DFT results

LDA predicts that W3TaSe5Te3 (P3m1) has a conventional cell volume (12 atoms) of 259.1 Å³ and a volume per atom of 21.59 Å³.

PET-OMat-S (machine-learned potential) gives Mo5Ta4 (Fmmm) a cell volume of 603.6 Å³ and a number of formula units Z of 4.